DFT results

formula & symmetry & functional & μ$_e$ in the photodiode [cm²/(V s)] & μ$_p$ in the photodiode [cm²/(V s)] \\
\hline
scheelite-type VYO$_4$ & - & AMSET (on r²SCAN's bands) & 4.8 & 5.6 \\
Al$_2$SiTe & I$\bar{4}$2d & AMSET (on HSE06's bands) & 252.4 & 205.0 \\